DFT results

Cs₂TiSe₃ (No. 12)
functional: hybrid DFT (HSE06)
calculated band gap: 2.1 eV